tetragonal lithium metaborate, temperature: 300 by Boltzmann equation in the hybrid HSE06 => orientationally averaged κph at T = 300 K from the BTE with HSE06 force constants 36.76 W/(m·K), min. principal κL (300 K, BTE, HSE06) 35.98 W/(m·K), κL anisotropy (max/min) at 300 K from the HSE06 phonon BTE 1.07, mean relative phonon linewidth at 300 K (BTE, HSE06) 0.75 %, HSE06 BTE fraction of phonon thermal conductivity arising from intermode tunneling at 300 K 1.35 %
BaW₂O₁₂P₂ (P2₁/c), temperature: 300 by Boltzmann equation in the hybrid HSE06 => orientationally averaged κph at T = 300 K from the BTE with HSE06 force constants 2.57 W/(m·K), min. principal κL (300 K, BTE, HSE06) 1.78 W/(m·K), κL anisotropy (max/min) at 300 K from the HSE06 phonon BTE 2.31, mean relative phonon linewidth at 300 K (BTE, HSE06) 1.70 %, HSE06 BTE fraction of phonon thermal conductivity arising from intermode tunneling at 300 K 9.92 %
MoO₅S (P4/n), temperature: 300 by Boltzmann equation in the hybrid HSE06 (remark: without scattering by spins) => orientationally averaged κph at T = 300 K from the BTE with HSE06 force constants 14.10 W/(m·K), smallest principal value of the lattice thermal conductivity tensor at 300 K (HSE06) 10.75 W/(m·K), HSE06 anisotropy ratio (max/min) of the lattice thermal conductivity at 300 K 1.5